Within DFT-r2SCAN, Zn2Ni5Ta in I4/mmm, no. 139 is found to have a cell volume per atom of 12 A^3/atom. Within r²SCAN with HSE06 band edges, a Mg-on-Ge antisite in MgGe2O5 in P-1, no. 2 (1b position, fractional coordinates 0, 0, 0.5, optimal growth conditions for forming the defect) is found to have a formation energy with the Fermi level at midgap of 1.91 eV. Within r²SCAN+U, FeNa2H2F8 in C2/m, no. 12 is found to have a cell volume per atom of 11 A^3/atom. Y2C3 in I-43d was studied in G0W0@r²SCAN, where its hot-electron lifetime at 2 eV (G0W0) equals 3.7 fs, its inelastic mean free path (IMFP) of 2 eV electrons from G₀W₀ equals 1.7 nm and its inelastic mean free path (IMFP) of 5 eV electrons from G₀W₀ equals 0.3 nm. Within r²SCAN+SOC, Au2Ba in P6/mmm, no. 191 (remark: The undoped crystal's own electrons and holes change the coefficient by 10 μV/K or more up to 10²¹ per cm³ at 300 K, up to 10²¹ at 600 K and up to 10²¹ at 900 K, and the second set's often at heavier doping and lower temperature too. Those values, of which some even have their sign reversed, hang on the overlap, and on giving electrons and holes the same relaxation time. r2SCAN can close a real gap. HSE06 gives these bands no gap) is found to have an intrinsic conductivity normalised by the relaxation time τ at room temperature of 350 ×10¹⁸ per Ω m s, an intrinsic conductivity normalised by the relaxation time τ at 600 K of 340 ×10¹⁸ per Ω m s and an intrinsic conductivity normalised by the relaxation time τ at 900 K of 340 ×10¹⁸ per Ω m s. RbH2SBr in Pmma, no. 51 was studied in r²SCAN+rVV10, where its ΔE_hull equals 33 meV atom⁻¹, its cohesive energy per atom equals 2.88 eV per atom and its mass per unit volume equals 2.48 g/cm3. YTe2 in Immm, no. 71 was studied in r²SCAN+rVV10, where its formation energy per atom equals -1.4 eV per atom. Sn2ScLa2 in Immm, no. 71 was studied in DFT-r2SCAN, where its mass per unit volume equals 6.047 g/cm3, its mean NN distance equals 3.137 Å, its length of lattice vector a equals 4.654 Å, its b equals 6.605 Å, its cell parameter along the c axis equals 10.01 Å and its avg. NN distance at the Sn site (3 neighbors) equals 2.963 Å. monolayer MoS2 stacked on monolayer ZrNBr was studied in HSE06 with r²SCAN's spin-orbit shift, where its calculated band gap E_g of ZrNBr equals 2.58 eV and its calculated band gap E_g of MoS2 equals 2.07 eV. NpAg2K2S4 in C2/m, no. 12 was studied in r²SCAN shifted to the HSE06 gap, where its refractive index n for 589 nm light polarised almost normal to the a–b plane equals 2.34, its n (E ∥ b, λ = 589 nm) equals 2.59 and its refractive index n at 10° from [100] (λ = 589 nm) equals 2.91. Pd2YbAs2 in I4/mmm, no. 139 was studied in DFT-r2SCAN, where its interband part of Im ε(ω) at a photon energy of 0.5 eV equals 58, its interband part of Im ε(ω) at a photon energy of 0.75 eV equals 35, its interband part of Im ε(ω) at a photon energy of 1 eV equals 18, its interband part of Im ε(ω) at a photon energy of 1.25 eV equals 16, its interband part of Im ε(ω) at a photon energy of 1.5 eV equals 14 and its interband part of Im ε(ω) at a photon energy of 2 eV equals 13. Within DFT-PBEsol, CuIrCa2C in P4/mmm, no. 123 is found to have a c33 of 449.9 GPa, a c44 of 23.02 GPa, a Poisson's ratio from the Hill-averaged bulk and shear moduli of 0.272, a longitudinal sound velocity v_l (polycrystalline) of 4.859 km s⁻¹, a shear sound speed (polycrystalline) of 2.719 km s⁻¹ and an elastic-constant Debye temperature T_D of 337.2 K. A vacant Ba site in BaGeTeO6 in P-6c2, no. 188 was studied in r²SCAN with HSE06 band edges, where its full width at half maximum of the emission band at room temperature for electron capture at charge -1 equals 0.85 eV. Within TM, Ag3RuLa4 in Pmm2, no. 25 is found to have a calculated E_gap of 0.0 eV. TaCuO3F in P-1, no. 2 (temperature: 600 K) was studied in DFT-r2SCAN, where its median v_g (heat carriers, highest-κ direction) equals 2.4 km s⁻¹ and its median τ_ph (heat carriers, highest-κ direction) equals 6.0 ps. Within r²SCAN+rVV10, BaAgTeCl in P4/nmm is found to have a Pugh's ductility index (B/G) of 2.78, a longitudinal elastic wave velocity (v_l) of 3.12 km s⁻¹, a v_t of 1.54 km s⁻¹, a mean sound velocity v_m of 1.73 km s⁻¹, a characteristic Debye temperature Θ of 168 K and a minimum lattice thermal conductivity of 0.37 W/m·K.